NbIrCo2 (P4/mmm) was studied in HSEsol, where its volume of the unit cell (Z = 1) equals 49.55 Å³.